Within PET-OMat-S (machine-learned potential), SmFeGe (P4/nmm) is found to have a cell volume of 116.0 Å³ and a number of formula units Z of 2.
Within PBE, NaYI2Br2 (P2/m) is found to have a cell volume (18 atoms) of 978.3 Å³.
Within AM05, MgCdSSe (P3m1) is found to have a cell volume of 308.6 Å³ and a number of formula units Z of 3.
Within PBE+D4, HgCdS2 (P3m1) is found to have a cell volume (4 atoms) of 102.4 Å³ and a volume per atom of 25.59 Å³.
Within PBE, Na2CaBr4 (Fd-3m) is found to have a cell volume (Z = 8) of 1882 Å³ and a volume per atom of 33.60 Å³.
La3Te2O (C2/m) was studied in r2SCAN, where its cell volume equals 331.6 Å³, its number of atoms in the cell equals 12 and its volume per atom equals 27.63 Å³.
AlIn3Se4 (Pm-3m) was studied in r²SCAN+SOC, where its cell volume equals 193.2 Å³ and its number of formula units Z equals 1.
Within r²SCAN+rVV10, Ga4SnSe7 (Pc) is found to have a cell volume of 632.9 Å³, a number of formula units Z of 2 and a volume per atom of 26.37 Å³.
Nb2Cu (I4/mcm) was studied in SevenNet-l3i5 (machine-learned potential), where its cell volume equals 195.2 Å³, its number of formula units Z equals 4 and its volume per atom equals 16.27 Å³.
Within MACE-MPA-0 (machine-learned potential), Ti2In (P63/mmc) is found to have a cell volume of 111.1 Å³ and a number of formula units Z of 2.
Ni11S24 (P2/m) was studied in r2SCAN, where its cell volume equals 555.1 Å³ and its number of formula units Z equals 1.
AgSnF6 (P-1) was studied in HSEsol, where its cell volume equals 122.2 Å³, its number of atoms in the cell equals 8 and its volume per atom equals 15.28 Å³.